First-principles data

crystal  space group  method  r2SCAN electron-phonon coupling constant λ at a doping of 0.1 holes per atom  ω_log (r2SCAN, 0.1 holes/atom) [meV]  T_c (anisotropic, r2SCAN, 0.1 holes/atom) [K]  r2SCAN T_c for p-type doping of 0.1 holes per atom [K]
monoclinic BiSbTe₃  P2/m, #10  DFT-r2SCAN  0.68  6.4  2.4  2.2